At the DFT-HSE06 level, the random-alloy phase of Ge0.938Mg0.062Se (Pnma) shows a gaps to the conduction edge at other points (near k = (0, 0.38, 0)) of 1.53 eV and a gaps to the conduction edge at other points (near k = (0, 0.31, 0.23)) of 1.63 eV.